Calculated properties

Within r2SCAN, the (11-21) surface of YRhIn [P-62m] (ending in RhIn over Y) is found to have an E_vac − EF of 3.98 eV.
a (111)-oriented La6In2N surface [No. 225] (17.5 Å thick film) was studied in HSE06, where its E_vac − EF equals 3.04 eV.